Computed values

SnSiO4 in R-3m was studied in rigid-ion Morse (force field), where its volume of the unit cell (hexagonal axes) equals 802.0 Å³, its number of atoms in the cell equals 36 and its volume per atom equals 22.28 Å³.
La2NiAlO6 in C2/m was studied in GGA-PBE, where its unit cell volume equals 230.6 Å³ and its number of formula units Z equals 2.
Within LDA, MgCd2HgTe4 in Amm2 is found to have a unit cell volume of 536.6 Å³ and a number of formula units Z of 2.
Within rVV10, Mo2TaSnS8 in Amm2 is found to have a volume of the unit cell of 981.7 Å³ and a number of formula units Z of 4.
nickel orthovanadate in Cmce was studied in RPBE, where its cell volume V (52 atoms) equals 582.9 Å³.
Within MACE-MPA-0 (machine-learned potential), BaNi3Cu2 in P6/mmm is found to have a unit cell volume (6 atoms) of 96.24 Å³ and a volume per atom of 16.04 Å³.
Ni3Au3Sn2 in Pmm2 was studied in GGA-PBE, where its unit cell volume (8 atoms) equals 131.6 Å³.
Within r2SCAN+D3(BJ)-ATM, MgZnTe2 in Pna21 is found to have a cell volume of 491.6 Å³, a number of formula units Z of 4 and a volume per atom of 30.72 Å³.
Nd2CoAlO6 in R-3 was studied in r2SCAN+U, where its volume of the conventional unit cell (hexagonal axes, Z = 3) equals 319.8 Å³.
Within r²SCAN, KHoSiS4 in P21 is found to have a cell volume (14 atoms) of 344.5 Å³.
ZrVSiN in R3m was studied in WC, where its unit cell volume (hexagonal axes) equals 160.1 Å³, its number of atoms in the cell equals 12 and its volume per atom equals 13.34 Å³.
Within GGA-PBE, Gd3Sc3IrPd2 in P-62m is found to have a cell volume of 208.3 Å³, a number of atoms in the cell of 9 and a volume per atom of 23.14 Å³.
Within PET-OMat-S (machine-learned potential), Ga7NSb6 in R3m is found to have a cell volume V (hexagonal axes, 42 atoms) of 1155 Å³.
Sc4SeTe5 in R-3m was studied in rev-vdW-DF2, where its volume of the conventional unit cell (hexagonal axes) equals 845.5 Å³ and its number of formula units Z equals 3.
Within r²SCAN, Sr4Ni3O10 in Cmce is found to have a unit cell volume of 831.6 Å³ and a number of atoms in the cell of 68.
Within GGA-PBEsol, Mg4PtPd2Ag in R-3m is found to have a volume of the unit cell (hexagonal axes, 24 atoms) of 383.7 Å³.
Within r²SCAN, Sc3Hf5 in Pmm2 is found to have a unit cell volume (Z = 1) of 184.5 Å³ and a volume per atom of 23.06 Å³.
Within r²SCAN, Ni2GeSe3 in Cc is found to have a cell volume V (Z = 4) of 486.7 Å³.
Within MACE-MPA-0 (machine-learned potential), Y2Sc3N5 in C2/m is found to have a unit cell volume of 257.8 Å³ and a number of formula units Z of 2.
MgMnFeTaO6 in R3 was studied in r2SCAN+U, where its volume of the unit cell (hexagonal axes, 30 atoms) equals 327.0 Å³.
Pd2PtCo3O6 in C2/m was studied in GGA-PBEsol, where its unit cell volume (Z = 2) equals 242.0 Å³ and its volume per atom equals 10.08 Å³.
Within r²SCAN, Ni9GaSb2 in P4/mmm is found to have a conventional cell volume of 144.5 Å³ and a number of formula units Z of 1.
BaTa4S6 in P4/mmm was studied in WC, where its cell volume V (Z = 1) equals 212.9 Å³.
Within PET-OMat-S (machine-learned potential), SiO2 in P6222 is found to have a conventional cell volume of 126.2 Å³ and a number of formula units Z of 3.